formula; symmetry; theory; remark; formation energy [eV/atom]
monoclinic Li2HgSiSSe3; Cm, no. 8; HSE06; -; -0.86
ScRuRh2B; P4/mmm; revTPSS; -; -0.59
RbBBr4; Cmcm; r2SCAN+rVV10; -; -1.06
Zr3NiPt2Zn2Al; Amm2; r2SCAN; -; -0.83
monoclinic CdP4; P21/c, no. 14; BEEF-vdW; -; -0.09
MoCu3; Pmmm; PBEsol; -; 0.23
trigonal BiAuHfTe4; P-3m1, no. 164; r2SCAN+rVV10; -; -0.41
orthorhombic HfTiPt2W2; Imm2, no. 44; r2SCAN; -; -0.34
CaAuP; P63/mmc; HSE06; -; -0.94
BiVO2(SeO3)2; P21/c; vdW-DF-cx; -; -1.40
trigonal BaSc2S3; P-3m1, no. 164; r2SCAN; -; -2.13
tetragonal NiAuCu2Sn8; I4/mmm, no. 139; LDA; doubtful: it includes the strain energy of another functional's geometry; -0.07